1. Na₄AuPbSb (R3m): PBE unit cell volume (hexagonal axes, 21 atoms) 571.6 Å³, volume per atom 27.22 Å³
2. ScBC (P6̄m2): PBEsol unit cell volume 26.22 Å³, number of atoms in the cell 3
3. W7SbO24 (P-1): r2SCAN+U unit cell volume 862.1 Å³, number of atoms in the cell 64
4. Nb2Ru3 (I4/mmm): r2SCAN unit cell volume (10 atoms) 156.5 Å³, volume per atom 15.65 Å³
5. Cs₂KInH₆ (Fm3̄m): r2SCAN unit cell volume 769.2 Å³, number of atoms in the cell 40
6. Hf₂Zr₂C₃Cl₂ (P3̄m1): r2SCAN+D4 unit cell volume 141.5 Å³, number of formula units Z 1
7. Al₂HfS₄ (P3m1): r2SCAN+rVV10 unit cell volume (7 atoms) 156.1 Å³, volume per atom 22.30 Å³
8. Sc₃AlIn₂N₆ (Pmm2): PBEsol unit cell volume 135.1 Å³, number of formula units Z 1, volume per atom 11.26 Å³
9. Ho₂InGe₂ (P4/mbm): r2SCAN unit cell volume 223.0 Å³, number of atoms in the cell 10
10. IrAsF6 (R-3): mBEEF unit cell volume (hexagonal axes, 24 atoms) 323.7 Å³, volume per atom 13.49 Å³
11. LiScO₂ (I4₁/amd): r2SCAN unit cell volume (16 atoms) 162.9 Å³
12. Zr2V2C3N (C2/m): PET-OMAD-S (machine-learned potential) unit cell volume 166.9 Å³, number of formula units Z 2
13. InTiO3 (Pm-3m): PBE unit cell volume (Z = 1) 60.18 Å³
14. SrHBr₃ (Pna2₁): r2SCAN+rVV10 unit cell volume 551.6 Å³, number of atoms in the cell 20, volume per atom 27.58 Å³
15. Ti₂FeCoSb₂ (R3m): SevenNet-0 (machine-learned potential) unit cell volume (hexagonal axes, Z = 3) 307.9 Å³, volume per atom 17.10 Å³
16. LaPt2SnP (P4/nmm): r2SCAN unit cell volume 204.7 Å³, number of atoms in the cell 10